Calculated properties

1. Cl6Cs5In in C2/m: DFT (r2SCAN) r2SCAN gap without the coupling 4.35 eV
2. AgS4Sn2Y in P2/m, -1% uniaxial strain along [001]: DD-r²SCANH calculated smallest direct gap 1.391 eV
3. CaCd2Cs2S4 in C2/m, -2.4% uniaxial strain along [100]: DFT (PBEsol) energy relative to the unstrained cell 2.200 meV/atom, uniaxial stress, positive in tension -1.067 GPa
4. Cl5CoFSn in P1, at 0.5 GPa: hybrid DFT (HSE06) longest distance from Co to its first shell of neighbours 2.496 Å, change in volume -1.644 %
5. InPSZn in R3m: hybrid DFT (HSE06) electronic permittivity 6.88, refractive index 2.62, birefringence 0.058, reflectance below the gap 0.201, electronic polarisability 14.5 Å³ per formula unit
6. Ba2F6OTi in Cc, holes: r²SCAN + SOC Seebeck coefficient at 300 K (doping 1e+18 per cm³) 692 μV/K, Seebeck coefficient at 300 K (doping 1e+19 per cm³) 493 μV/K, Seebeck coefficient at 300 K (doping 1e+20 per cm³) 293 μV/K, Seebeck coefficient at 300 K (doping 1e+21 per cm³) 80 μV/K
7. CuGa4Pd3Sr2 in P-4m2: DFT (r2SCAN) interband ε2 (0.5 eV) 82, interband ε2 (0.75 eV) 54, interband ε2 (1 eV) 36, interband ε2 (1.25 eV) 26, interband ε2 (1.5 eV) 22, interband ε2 (2 eV) 11
8. KDy(SO4)2·H2O in P21/c: DFT (r2SCAN) (remark: 4f levels left out) energy above hull 0.0 meV/atom, density 3.67 g/cm³
9. I4/mmm Sr2TiO4(110) on P63mc CdS(11-20): r²SCAN+rVV10 with HSE06 band edges valence offset (film less substrate) -0.98 eV, conduction offset (film less substrate) 0.36 eV
10. BaCaF7Sb in P21/c: DFT (r2SCAN) nearest neighbours (Sb–F) 2.02 Å, nearest neighbours (Ca–F) 2.23 Å, nearest neighbours (Ba–F) 2.61 Å
11. Ba3CeHf2O9 in P-3m1: hybrid DFT (HSE06) calculated least direct gap 4.30 eV, calculated band gap with spin-orbit coupling 4.23 eV, calculated least direct gap with spin-orbit coupling 4.23 eV
12. R-3m Bi2Te2Se(0001) on P4/nmm WO3(001): r²SCAN+rVV10 with HSE06 band edges valence offset (film less substrate) 1.95 eV
13. CoLaO5Sr2 in Pmma: hybrid DFT (HSE06) calculated band gap 2.57 eV
14. Ta2GaC (0001)/MgGeN2 (010): r²SCAN+rVV10 (remark: this method failed a lab check: work of separation) work of separation 3.34 J/m²
15. Al2CuIr in Cmme: DFT (r2SCAN) elastic constant (C11) 366 GPa, elastic constant (C12) 109 GPa, elastic constant (C13) 113 GPa, elastic constant (C22) 359 GPa, elastic constant (C23) 111 GPa, elastic constant (C33) 343 GPa
16. Ba2S6Tl3U in C2/m: r²SCAN+rVV10 electrons per atom (filled shells, Tl 6s) 1.9, band centre from the valence band top (filled shells, Tl 6s) -4.16 eV, electrons per atom (filled shells, Tl 6p) 0.9, electrons per atom (filled shells, Ba 5p) 6.0, band centre from the valence band top (filled shells, Ba 5p) -12.37 eV, electrons per atom (filled shells, U 6d) 2.7
17. NiO6SnTe in P-31c: r²SCAN+U volume 11.0 Å³/atom
18. CsNpVCl6 in P312: r²SCAN+U net magnetic moment 0.78 μB/atom
19. GeRb2Te4U in P2/m: r²SCAN+rVV10 sizes of spin moments (with spin-orbit coupling, U) 2.02 μB
20. CaZr2Ir2 in I4/mmm: DFT (r2SCAN) interband ε2 (3 eV) 10, interband ε2 (5 eV) 13
21. AgF2 in Pbcn, at 300 K: r²SCAN+rVV10 median free path (heat carriers) 8.8 nm, median speed (heat carriers) 1.6 km/s, median lifetime (heat carriers) 5.3 ps
22. HfPt6Sc in Fm-3m: DFT (r2SCAN) net magnetic moment 0.00 μB/atom
23. orthorhombic perovskite KNbO3, electron transport: HSE06 + SOC Seebeck coefficient at 900 K (doping 1e+18 per cm³) -651 μV/K, Seebeck coefficient at 900 K (doping 1e+19 per cm³) -454 μV/K, Seebeck coefficient at 900 K (doping 1e+20 per cm³) -274 μV/K, Seebeck coefficient at 900 K (doping 1e+21 per cm³) -146 μV/K
24. Sc3Pd12Al in P4/mmm: DFT (r2SCAN) mean Bader basin volume (Sc) 9.9 Å³, mean Bader basin volume (Pd) 17.4 Å³, mean Bader basin volume (Al) 7.5 Å³
25. P2S8Zn3 in P-4n2: DFT (r2SCAN) static dielectric constant 8.4
26. chalcopyrite In0.5Al0.5As: r²SCAN+rVV10 bulk over shear modulus 1.90, longitudinal sound speed 4.93 km/s, transverse sound speed 2.74 km/s, mean sound speed 3.05 km/s, Debye temperature 310 K, minimum lattice thermal conductivity 0.67 W/(m K)
27. ZrTi2CuN in P4/mmm: DFT (r2SCAN) plasma frequency 2.97 eV, rms Fermi velocity 3.21 ×10⁵ m/s, resistivity times mean free path 18.9 ×10⁻¹⁶ Ω m², lowest plasma frequency 2.89 eV, highest plasma frequency 3.01 eV, resistivity times mean free path along best axis 17.7 ×10⁻¹⁶ Ω m²
28. La2MgRhO6 in P21/c, (010) surface, ending in 2 O over La: DFT (r2SCAN) moment within spheres of topmost atoms (Rh) 0.51 μB
29. CaCr4S8 in R-3m: DFT (r2SCAN) mean Bader basin volume (Ca) 13.9 Å³, mean Bader basin volume (Cr) 9.3 Å³, mean Bader basin volume (S) 27.0 Å³
30. Ga8RuY2 in P4/mmm: DFT (r2SCAN) reflectance (450 nm) 60 %, reflectance (550 nm) 64 %, reflectance (633 nm) 63 %, reflectance (650 nm) 63 %
31. PbBi2Nb2O9 in Cmc21, at 300 K: DFT (r2SCAN) lattice thermal conductivity 1.3 W/(m K), isotopically pure lattice thermal conductivity 1.3 W/(m K), lattice thermal conductivity in 100 nm grains 1.3 W/(m K), lattice thermal diffusivity 0.55 mm²/s, isochoric heat capacity 2.39 MJ/(m³ K), heat capacity weighted anharmonic linewidth percent of frequency 6.7
32. Cu2PS4 in I-42m: PET-OMat-S (machine-learned potential) lowest optical phonon at the zone centre (negative if imaginary) 90.81 cm⁻¹